triclinic C30H16Cl2CuN4O4 (P-1, No. 2)
functional: r2SCAN+rVV10
carbon 2p occupation number per atom: 2.6
normalized first moment of the occupied C 2p projected density of states about the VBM: -5.19 eV
oxygen 2p occupation number per atom: 4.6
normalized first moment of the occupied O 2p projected density of states about the VBM: -3.83 eV
chlorine 3p occupation number per atom: 5.6
normalized first moment of the occupied Cl 3p projected density of states about the VBM: -1.42 eV

hexagonal GaN(10-10) deposited on 6H SiC(0001)B
functional: r2SCAN+rVV10
separation work: 3.13 J/m^2
minimum atom–atom distance between film and substrate: 1.59 angstrom

tetragonal SrWO4(001)/cubic Cu3TaS4(100) heterojunction
functional: r2SCAN+rVV10 with HSE06 band edges
VBO (SrWO4 relative to Cu3TaS4): -2.91 eV
CBO (SrWO4 relative to Cu3TaS4): 0.194 eV

rock salt MgSe (Fm-3m, No. 225)
functional: HSE06+BSE
refractive index at 589 nm including excitonic effects: 2.779
observed: refractive index 2.44 (rock salt, at 589 nm)

monoclinic AgAl4Cu3Mg4 (P2/m, No. 10)
functional: r²SCAN
V/N: 16 Å^3/atom

monoclinic BaCr2F9Na (P2_1/c, No. 14)
functional: r2SCAN+U
barium 5p occupation number per atom: 6.0
normalized first moment of the occupied Ba 5p projected density of states about the VBM: -10.20 eV
chromium 3d occupation number per atom: 3.9
normalized first moment of the occupied Cr 3d projected density of states about the VBM: -2.10 eV
fluorine 2p occupation number per atom: 5.7
normalized first moment of the occupied F 2p projected density of states about the VBM: -3.63 eV

orthorhombic Li2O7Si3 (Pbcm, No. 57)
functional: HSE06
ion-clamped dielectric constant: 2.32
n: 1.52
optical anisotropy Δn: 0.012
normal-incidence reflectance below the band gap: 0.043
optical polarizability: 10.4 Å³ per formula unit

rhombohedral As7BGa6 (R3m, No. 160)
functional: PET-MAD-S 1.6 (machine-learned potential)
formation energy: -0.3 eV/atom